compound, space group, functional, remark, result
Ba3Ge2Si2Se, "Pnma, no. 62", r2SCAN, -, conventional cell volume 1032 Å³; number of atoms in the cell 32; volume per atom 32.24 Å³
La2Co2O5, "Ima2, no. 46", r2SCAN+U, -, unit cell volume 493.9 Å³; number of formula units Z 4
MnBr2, P-3m1, rev-vdW-DF2, not the ground state, unit cell volume (3 atoms) 79.16 Å³; volume per atom 26.39 Å³
TaGe, "P2_13, no. 198", PET-OMat-S (machine-learned potential), -, unit-cell volume 136.3 Å³; number of formula units Z 4; volume per atom 17.04 Å³
SrGe2SiS5, "Cm, no. 8", PET-OMat-S (machine-learned potential), -, volume of the unit cell (18 atoms) 412.7 Å³; volume per atom 22.93 Å³
CoNbO4, "Cmmm, no. 65", PBEsol, -, conventional cell volume (Z = 2) 120.4 Å³
Y4SiGeSe2, Cmmm, PET-OMat-S (machine-learned potential), -, conventional cell volume 393.5 Å³; number of atoms in the cell 16; volume per atom 24.60 Å³
CsAgSe4, P212121, SevenNet-l3i5 (machine-learned potential), -, unit cell volume 797.8 Å³; number of formula units Z 4; volume per atom 33.24 Å³
CsMn2FeSe4, P2, r2SCAN, -, unit cell volume 259.5 Å³; number of formula units Z 1
Ti6Al3CN2, "C2/m, no. 12", r2SCAN, -, unit cell volume (Z = 2) 321.4 Å³
beta-beryllia, -, Tersoff (force field), -, volume of the unit cell (Z = 4) 63.47 Å³; volume per atom 7.934 Å³
B2AsP, "P-4m2, no. 115", PET-OMAD-S (machine-learned potential), -, volume of the unit cell (4 atoms) 50.23 Å³; volume per atom 12.56 Å³
rocksalt lead sulphide, -, LDA, -, cell volume (8 atoms) 195.6 Å³
ZnIn2GeO6, "R3, no. 146", rMS-RPBEl, -, "unit-cell volume (hexagonal axes, Z = 3) 350.0 Å³; volume per atom 11.67 Å³"
La2S2Te, "P-3m1, no. 164", PBEsol, -, cell volume (Z = 1) 145.6 Å³
NaRhO2, "Fd-3m, no. 227", PET-MAD-S 1.6 (machine-learned potential), -, cell volume (64 atoms) 679.7 Å³